Computed values

Crystal & Symmetry & Method & Unit cell volume (8 atoms) [Å³] \\
\hline
Cd3HgSe2Te2 & P3m1 & LDA & 242.4 \\